* SnTeO4 (Cmmm, orthorhombic): GGA-PBEsol unit-cell volume (12 atoms) 160.1 Å³